With r2SCAN+rVV10, we obtain for monoclinic ordered Y$_{3}$GeTe$_{1.5}$Se$_{0.5}$ [C2/m] an intensity reflection coefficient at 450 nm of 31 %, an intensity reflection coefficient at 550 nm of 32 %, an intensity reflection coefficient at 633 nm of 35 % and an intensity reflection coefficient at 650 nm of 35 %.

With r2SCAN, we obtain for orthorhombic Ga$_{2}$AgSrSi [Imm2] an intensity reflection coefficient at 450 nm of 57 %, an intensity reflection coefficient at 550 nm of 54 %, an intensity reflection coefficient at 633 nm of 48 % and an intensity reflection coefficient at 650 nm of 47 %.

With r2SCAN, we obtain for orthorhombic Zn$_{2}$Pd$_{2}$La$_{3}$Si$_{4}$ [Immm] an intensity reflection coefficient at 450 nm of 44 %, an intensity reflection coefficient at 550 nm of 46 %, an intensity reflection coefficient at 633 nm of 46 % and an intensity reflection coefficient at 650 nm of 46 %.

With r2SCAN, we obtain for cubic RhTa$_{3}$ [Pm$\bar{3}$n] an intensity reflection coefficient at 450 nm of 69 %, an intensity reflection coefficient at 550 nm of 64 %, an intensity reflection coefficient at 633 nm of 65 % and an intensity reflection coefficient at 650 nm of 64 %.

Calculations on trigonal ordered LaCo$_{2}$Ga$_{0.5}$Al$_{0.5}$ [P$\bar{3}$m1] with r2SCAN yield an intensity reflection coefficient at 450 nm of 45 %, an intensity reflection coefficient at 550 nm of 53 %, an intensity reflection coefficient at 633 nm of 61 % and an intensity reflection coefficient at 650 nm of 61 %.

With r2SCAN, we obtain for cubic AlCoFeTa [F$\bar{4}$3m] an intensity reflection coefficient at 450 nm of 53 %, an intensity reflection coefficient at 550 nm of 48 %, an intensity reflection coefficient at 633 nm of 46 % and an intensity reflection coefficient at 650 nm of 45 %.

With r2SCAN, we obtain for hexagonal Zr$_{4}$C$_{2}$SbSe [P$\bar{6}$m2] an intensity reflection coefficient at 450 nm of 41 %, an intensity reflection coefficient at 550 nm of 50 %, an intensity reflection coefficient at 633 nm of 52 % and an intensity reflection coefficient at 650 nm of 52 %.

With r2SCAN, we obtain for Heusler InPd$_{2}$Er an intensity reflection coefficient at 450 nm of 21 %, an intensity reflection coefficient at 550 nm of 54 %, an intensity reflection coefficient at 633 nm of 72 % and an intensity reflection coefficient at 650 nm of 76 %.

Calculations on hexagonal niobium nitride [P$\bar{6}$2m] with r2SCAN yield an intensity reflection coefficient at 450 nm of 42 %, an intensity reflection coefficient at 550 nm of 45 %, an intensity reflection coefficient at 633 nm of 43 % and an intensity reflection coefficient at 650 nm of 42 %.

Calculations on monoclinic Mo$_{2}$TiScC$_{3}$ [Cm] with r2SCAN yield an intensity reflection coefficient at 450 nm of 45 %, an intensity reflection coefficient at 550 nm of 50 %, an intensity reflection coefficient at 633 nm of 50 % and an intensity reflection coefficient at 650 nm of 50 %.

Calculations on tetragonal AlNi$_{2}$La$_{2}$ [P4/mbm] with r2SCAN yield an intensity reflection coefficient at 450 nm of 58 %, an intensity reflection coefficient at 550 nm of 58 %, an intensity reflection coefficient at 633 nm of 58 % and an intensity reflection coefficient at 650 nm of 58 %.

Calculations on tetragonal NiMg$_{2}$CaSr [P4/mmm] with r2SCAN yield an intensity reflection coefficient at 450 nm of 49 %, an intensity reflection coefficient at 550 nm of 53 %, an intensity reflection coefficient at 633 nm of 52 % and an intensity reflection coefficient at 650 nm of 51 %.

With r2SCAN, we obtain for La3Mg7Sn4 [C2/m] an intensity reflection coefficient at 450 nm of 54 %, an intensity reflection coefficient at 550 nm of 53 %, an intensity reflection coefficient at 633 nm of 54 % and an intensity reflection coefficient at 650 nm of 54 %.

Calculations on Na3N [P6/mmm] with r2SCAN yield an intensity reflection coefficient at 450 nm of 36 %, an intensity reflection coefficient at 550 nm of 22 %, an intensity reflection coefficient at 633 nm of 22 % and an intensity reflection coefficient at 650 nm of 22 %.

Calculations on Th7Ir3 [P63mc] with r2SCAN yield an intensity reflection coefficient at 450 nm of 55 %, an intensity reflection coefficient at 550 nm of 68 %, an intensity reflection coefficient at 633 nm of 70 % and an intensity reflection coefficient at 650 nm of 71 %.

Calculations on cubic Mn$_{3}$MoN [Pm$\bar{3}$m] with r2SCAN yield an intensity reflection coefficient at 450 nm of 52 %, an intensity reflection coefficient at 550 nm of 57 %, an intensity reflection coefficient at 633 nm of 57 % and an intensity reflection coefficient at 650 nm of 58 %.

With r2SCAN, we obtain for orthorhombic Au$_{2}$RhY$_{5}$ [Pbam] an intensity reflection coefficient at 450 nm of 39 %, an intensity reflection coefficient at 550 nm of 49 %, an intensity reflection coefficient at 633 nm of 54 % and an intensity reflection coefficient at 650 nm of 54 %.

With r2SCAN+rVV10, we obtain for PdPtSe4 [C2/m] an intensity reflection coefficient at 450 nm of 60 %, an intensity reflection coefficient at 550 nm of 57 %, an intensity reflection coefficient at 633 nm of 56 % and an intensity reflection coefficient at 650 nm of 56 %.

Calculations on hexagonal Rh$_{6}$MgP$_{4}$ [P$\bar{6}$m2] with r2SCAN yield an intensity reflection coefficient at 450 nm of 47 %, an intensity reflection coefficient at 550 nm of 45 %, an intensity reflection coefficient at 633 nm of 49 % and an intensity reflection coefficient at 650 nm of 50 %.

Calculations on tetragonal ZnRu$_{5}$W$_{2}$B$_{2}$ [P4/mbm] with r2SCAN yield an intensity reflection coefficient at 450 nm of 55 %, an intensity reflection coefficient at 550 nm of 53 %, an intensity reflection coefficient at 633 nm of 54 % and an intensity reflection coefficient at 650 nm of 55 %.

With r2SCAN+rVV10, we obtain for monoclinic SnAsN [P2$_{1}$/c] an intensity reflection coefficient at 450 nm of 57 %, an intensity reflection coefficient at 550 nm of 55 %, an intensity reflection coefficient at 633 nm of 50 % and an intensity reflection coefficient at 650 nm of 49 %.

Calculations on Sc5HfCu6 [Cmmm] with r2SCAN yield an intensity reflection coefficient at 450 nm of 31 %, an intensity reflection coefficient at 550 nm of 39 %, an intensity reflection coefficient at 633 nm of 46 % and an intensity reflection coefficient at 650 nm of 48 %.

With r2SCAN, we obtain for Ca2Pt3ZnSi4 [P-4m2] an intensity reflection coefficient at 450 nm of 42 %, an intensity reflection coefficient at 550 nm of 56 %, an intensity reflection coefficient at 633 nm of 64 % and an intensity reflection coefficient at 650 nm of 64 %.

Calculations on cubic Ni$_{16}$Mg$_{6}$As$_{7}$ [Fm$\bar{3}$m] with r2SCAN yield an intensity reflection coefficient at 450 nm of 50 %, an intensity reflection coefficient at 550 nm of 49 %, an intensity reflection coefficient at 633 nm of 50 % and an intensity reflection coefficient at 650 nm of 49 %.

With r2SCAN, we obtain for Tl2O3 [Ia-3] an intensity reflection coefficient at 450 nm of 20 %, an intensity reflection coefficient at 550 nm of 21 %, an intensity reflection coefficient at 633 nm of 21 % and an intensity reflection coefficient at 650 nm of 21 %.

Calculations on La5Au4Zn [P4/mmm] with r2SCAN yield an intensity reflection coefficient at 450 nm of 53 %, an intensity reflection coefficient at 550 nm of 67 %, an intensity reflection coefficient at 633 nm of 60 % and an intensity reflection coefficient at 650 nm of 59 %.

With r2SCAN, we obtain for orthorhombic ZnRh$_{3}$Mg$_{2}$Y$_{3}$ [Amm2] an intensity reflection coefficient at 450 nm of 57 %, an intensity reflection coefficient at 550 nm of 55 %, an intensity reflection coefficient at 633 nm of 55 % and an intensity reflection coefficient at 650 nm of 57 %.

Calculations on PdAu15 [P-6m2] with r2SCAN yield an intensity reflection coefficient at 450 nm of 51 %, an intensity reflection coefficient at 550 nm of 55 %, an intensity reflection coefficient at 633 nm of 69 % and an intensity reflection coefficient at 650 nm of 73 %.

With r2SCAN, we obtain for hexagonal InTi$_{4}$C$_{2}$As [P$\bar{6}$m2] an intensity reflection coefficient at 450 nm of 46 %, an intensity reflection coefficient at 550 nm of 48 %, an intensity reflection coefficient at 633 nm of 50 % and an intensity reflection coefficient at 650 nm of 49 %.

Calculations on orthorhombic Ru$_{5}$CrNb$_{6}$ [Cmmm] with r2SCAN yield an intensity reflection coefficient at 450 nm of 59 %, an intensity reflection coefficient at 550 nm of 61 %, an intensity reflection coefficient at 633 nm of 58 % and an intensity reflection coefficient at 650 nm of 58 %.

With r2SCAN, we obtain for monoclinic Ag$_{3}$Ni$_{2}$La$_{4}$ [P2/m] an intensity reflection coefficient at 450 nm of 46 %, an intensity reflection coefficient at 550 nm of 54 %, an intensity reflection coefficient at 633 nm of 56 % and an intensity reflection coefficient at 650 nm of 56 %.

Calculations on monoclinic SnPtLaSi [P2$_{1}$/m] with r2SCAN yield an intensity reflection coefficient at 450 nm of 47 %, an intensity reflection coefficient at 550 nm of 48 %, an intensity reflection coefficient at 633 nm of 47 % and an intensity reflection coefficient at 650 nm of 47 %.